First-principles data

Within r²SCAN, YPdAuZn in R3m, No. 160 is found to have a D(E_F) with spin-orbit interaction of 0.48 per eV per atom.